Formula, Space group, Theory, Result
Pt(NO3)2, P21/c, r2SCAN+rVV10, elastic constant (C44) 40.5 GPa; elastic constant (C55) 12.9 GPa; elastic constant (C66) 13.8 GPa; elastic constant (C15) -7.1 GPa; elastic constant (C25) -7.7 GPa; elastic constant (C35) -13.2 GPa
orthorhombic GaNZr₃, Cmcm, r2SCAN, elastic constant (C44) 93.6 GPa; elastic constant (C55) 114 GPa; elastic constant (C66) 128 GPa
orthorhombic Ca₂Fe₃LaO₈, Pmc2₁, r2SCAN+U, elastic constant (C11) 226 GPa; elastic constant (C12) 119 GPa; elastic constant (C13) 94.6 GPa; elastic constant (C22) 258 GPa; elastic constant (C23) 103 GPa; elastic constant (C33) 231 GPa
tetragonal B₂LaNiRu, I4̄m2, r2SCAN, elastic constant (C11) 271 GPa; elastic constant (C12) 116 GPa; elastic constant (C13) 73.7 GPa; elastic constant (C33) 173 GPa; elastic constant (C44) 58.4 GPa; elastic constant (C66) 136 GPa
monoclinic AgAl₃Ba₂, Cm, r2SCAN, elastic constant (C46) 5.1 GPa